Computed values

We ran r²SCAN+D4, from the Fermi surface on Bi3Se4 (R-3m) and found that its ⟨ω_p⟩ is 3.02 eV.